Co4Pd intermetallic (space group R-3m) was studied in r2SCAN+rVV10, where its shear modulus equals 99 GPa and its Young's modulus equals 258 GPa.

Within r2SCAN+rVV10 with HSE06 band edges, H vacancy in C15H13ClN2O2S (space group P-1) (site 2i at 0.37 0.48 0.38, in equilibrium with the phases into which the crystal would decompose) (remark: further charges may be stable) is found to have a formation energy with Fermi level at valence band top (charge 0) of 2.01 eV and a formation energy with Fermi level at valence band top (charge -1) of 3.12 eV.

Within r2SCAN, CaMnZnP2 (space group P2/m) is found to have a shear modulus of 49 GPa and a Young's modulus of 120 GPa.

Within r2SCAN+rVV10 with HSE06 band edges, MoO3(100) [Pnma]/BaTiO3(210) [P4mm], coincidence cell 2 is found to have a valence offset (film less substrate) of -2.30 eV and a conduction offset (film less substrate) of -2.38 eV.

Within r2SCAN, Mg9InGa2 intermetallic (space group P4/mmm) is found to have an electrons per atom (filled shells, Ga 4p) of 3.5 and a band centre from the Fermi level (filled shells, Ga 4p) of -2.43 eV.

Within r2SCAN, calcium titanium tin oxide (Ca2TiSn2O8) (space group C2/m) (T = 300 K) is found to have a lattice thermal conductivity within one 100 nm grain (a) of 3.3 W/(m K), a lattice thermal conductivity within one 100 nm grain (b) of 5.5 W/(m K) and a lattice thermal conductivity within one 100 nm grain (c) of 4.6 W/(m K).

Ba2Pd4InBi3 intermetallic (space group P-4m2) was studied in r2SCAN+rVV10, where its colour CIELAB (L*) equals 74, its colour CIELAB (a*) equals 11, its colour CIELAB (b*) equals 19 and its colour CIELAB (C*) equals 22.

barium manganese tin oxide (Ba3MnSn2O9) (space group P-3m1) was studied in r2SCAN+U and HSE06, where its strongest infrared line equals 238 cm-1, its strongest infrared line's intensity equals 5669 km/mol, its total infrared intensity equals 16181 km/mol and its highest polar longitudinal frequency equals 760 cm-1.

Mg4SnGe (space group P4/mmm) was studied in r2SCAN, where its volume equals 23.6 Å³ per atom.

Within r2SCAN, a neutral Ga-on-In antisite (site 1 of 2) in In2Ga3BAs6 (space group Pmm2) (24-atom cell) is found to have a mean outward shift of the defect site's first shell of neighbours of -0.141 Å and a largest shift of a host atom of 0.151 Å.

Within r2SCAN, barium magnesium nitride (BaMg2N2) (space group P-3m1) is found to have a hole mass (in the ab plane) of 1.4 m_e and a hole mass (along c) of 0.63 m_e.

A neutral vacant Zr site (14-fold site) in zirconium gallium oxide (Zr3GaO) (space group Cmcm) (30-atom supercell) was studied in r2SCAN+D3(BJ)+SOC, where its density of states within about 0.4 eV of the Fermi level equals 0.520 states/eV per atom.

Within PBEsol, the (101) surface of MnCoSi2 (space group P21) (no spin) is found to have a work function of 5.05 eV.

Within r2SCAN+U, gallium tungsten molybdenum oxide (GaWMoO6) (space group Pc) is found to have a net moment of 0.00 μB per atom.

Within r2SCAN+rVV10, potassium barium mercury arsenide (KBaHgAs) (space group F-43m) is found to have an energy above hull of 40 meV/atom, a cohesive energy of 2.52 eV/atom, a density of 5.99 g/cm³ and a formation energy with spin-orbit coupling of -0.779 eV/atom.

Within HSE06, zinc indium aluminum sulfide (ZnInAlS4) (space group I-4) (ε_biax = +3% in the (100) plane) is found to have a theoretical band gap of 3.13 eV.

Within HSE06, CaSb2Te4 (space group R-3m) is found to have a theoretical band gap of 0.87 eV.

Sr2MgCu3Sn4 intermetallic (space group P-4m2) was studied in r2SCAN, where its interband ε2 (3 eV) equals 15 and its interband ε2 (5 eV) equals 5.4.

Within r2SCAN+U, titanium vanadium oxide (TiV3O9) (space group Cc) is found to have a bulk modulus of 41 GPa.

Within r2SCAN+U shifted to the HSE06 gap, CaFeZrNbO7 (space group C2/c) is found to have a refractive index at 589 nm (nearly perpendicular to the bc plane) of 2.18, a refractive index at 589 nm (along b) of 2.19 and a refractive index at 589 nm (at 5° from c) of 2.25.

Within r2SCAN with HSE06 band edges, a substitutional Co impurity at the Ga site in strontium gallium oxide (Sr5Ga6O14) (space group P21/c) (crystallographic site 4e, x/a = 0.1, y/b = 0.73, z/c = 0.74) is found to have a unpaired electrons (charge +1) of 5, a unpaired electrons (charge 0) of 4 and a unpaired electrons (charge -1) of 3.

LaAlO3(110) [Pm-3m] on top of RbIO3(11-20) [R3m] was studied in r2SCAN+rVV10, where its work of separation equals 0.977 J/m², its shortest distance across equals 1.98 Å and its interface dipole equals 1.68 eV.

Within r2SCAN+rVV10, Tl2PdBr3F (space group Amm2) is found to have an energy above hull of 21 meV/atom, a cohesive energy of 3.04 eV/atom, a density of 6.53 g/cm³ and a formation energy with spin-orbit coupling of -0.916 eV/atom.

FeCo5Pd intermetallic (space group R3m) was studied in MACE-MPA-0 (machine-learned potential) (remark: without LO-TO splitting), where its top optical phonon equals 236 cm⁻¹.

LaRh2 on an AlGaN2(000-1) substrate was studied in r2SCAN with HSE06 band edges (remark: this method failed its lab check), where its electron barrier equals 1.74 eV and its hole barrier equals 2.45 eV.

iron magnesium germanide (FeMg6Ge2) (space group P-62m) (ε_biax = -4.5% in the (11-20) plane) was studied in PBEsol+DMFT, where its largest lasting moment of a d shell in the paramagnet equals 1.590 μB, its largest instantaneous moment of a d shell equals 2.099 μB and its mass enhancement of the quasiparticles equals 3.787.

Within r2SCAN+rVV10, K2NiAs2 (space group Cmcm) (at 300 K) is found to have a lattice thermal conductivity of 1.1 W/(m K), an isotopically pure lattice thermal conductivity of 1.1 W/(m K), a lattice thermal conductivity in 100 nm grains of 0.90 W/(m K), a lattice thermal diffusivity of 0.73 mm²/s, an isochoric heat capacity of 1.55 MJ/(m³ K) and a heat capacity weighted anharmonic linewidth percent of frequency of 4.1.

Within r2SCAN, Hf2Co3Ga intermetallic (space group P63/mmc) is found to have a nearest neighbours (Co–Co) of 2.36 Å, a nearest neighbours (Co–Ga) of 2.52 Å and a nearest neighbours (Hf–Co) of 2.87 Å.

Within LDA, the (0001) face of SbAs (antimony arsenide) (space group R3m) is found to have a surface energy of 0.38 J/m².

Within r2SCAN, sodium zinc vanadium oxide (Na2ZnV2O7) (space group P-421m) is found to have a field gradient Vzz (Na) of -0.82 ×10²¹ V/m², a field gradient's asymmetry (Na) of 0.67, a quadrupole coupling size (Na) of 2.06 MHz, a highest NQR line (Na) of 1.11 MHz, a field gradient Vzz (Zn) of 2.20 ×10²¹ V/m² and a field gradient's asymmetry (Zn) of 0.00.

scandium copper silicide (ScCuSi) (space group Pnma) was studied in r2SCAN, where its shear modulus equals 68 GPa and its Young's modulus equals 172 GPa.

Ta2O5 (tantala) (space group Pmmn) was studied in r2SCAN, where its field gradient Vzz (Ta) equals -38.8 ×10²¹ V/m², its field gradient's asymmetry (Ta) equals 0.12, its quadrupole coupling size (Ta) equals 2971 MHz and its highest NQR line (Ta) equals 636 MHz.